r²SCAN run on Sn2NiBa in R-3m finished: basal-plane ρλ = 16.42 10⁻¹⁶ Ω m², product of resistivity and electron mean free path along the c direction = 39.13 10⁻¹⁶ Ω m²
r2SCAN+rVV10 and r2SCAN run on Sr2Sb2O2Te3 in C2/m finished: Fröhlich polaron constant α of conduction electrons = 1.19, polaronic binding energy of a conduction electron = 24 meV, effective mass of the electron polaron = 0.43 mₑ, Fröhlich polaron coupling constant for holes = 0.867, binding energy E_pol of a hole polaron = 17 meV, h⁺ polaron eff. mass = 0.28 mₑ
r²SCAN run on ScErO2Se in P2_1/m finished: b-axis hole effective mass = 0.29 mₑ, hole effective mass at 15 degrees from the direction perpendicular to the ab plane = 2.0 mₑ, hole eff. mass (15° from a) = 10 mₑ
r2SCAN+rVV10 run on Ba2TeSe5 in Cm finished: first-neighbor distance r(Se–Se) = 2.43 Å, shortest Te–Se bond length = 2.59 Å, shortest Ba–Se bond length = 3.40 Å
r2SCAN + SOC run on Nb2SrO4 in Pbcm, holes in the valence band finished: absolute Seebeck coefficient S(T = 600 K) at doping level N = 1e+18 cm⁻³ = 534 μV/K, absolute Seebeck coefficient S(T = 600 K) at doping level N = 1e+19 cm⁻³ = 338 μV/K, absolute Seebeck coefficient S(T = 600 K) at doping level N = 1e+20 cm⁻³ = 157 μV/K, absolute Seebeck coefficient S(T = 600 K) at doping level N = 1e+21 cm⁻³ = 51 μV/K
N12 run on Mg2HgSSe2 in P3m1 finished: calculated direct gap Eg,dir = 0.812 eV
r2SCAN+rVV10 with HSE06 band edges run on Fm-3m LiH(100) on P312 SrGeTeO6(11-20) finished: valence band offset Ev(LiH) − Ev(SrGeTeO6) = 3.40 eV, conduction band offset Ec(LiH) − Ec(SrGeTeO6) = 2.12 eV
r2SCAN+rVV10 run on Cd2SnGeAs4 in I-4, at 300 K finished: phonon frequency below which 50% of the heat is carried for a grain size of 100 nm = 43 1/cm, phonon frequency below which 90% of the heat is carried for a grain size of 100 nm = 109 1/cm
r2SCAN+rVV10 run on Ni3P(110)/SrMg(100) finished: work of separation (WoS) = 2.41 J/m^2, shortest nearest-neighbor distance across the interface = 2.37 Å, ΔΦ (Ni3P relative to SrMg) = 1.47 eV
r²SCAN run on Pt3ThB in P4mm finished: volume per atom = 17 Å^3/atom
MACE-MPA-0 (machine-learned potential) run on MgCu2-type Fe2Zr, Zr_Fe^{×}, 24-atom cell, Fe-rich finished: E_form = 2.5 eV
r²SCAN run on CrLaAs2 in R-3m finished: average Bader volume of La = 21.9 Å³, average Bader volume of Cr = 12.6 Å³, average Bader volume of As = 27.2 Å³